Calculated properties

At the r2SCAN+rVV10 level, monoclinic La<sub>4</sub>SiBiTe<sub>2</sub> [P2/m] shows a volume of the conventional unit cell of 270.1 Å³ and a number of atoms in the cell of 8.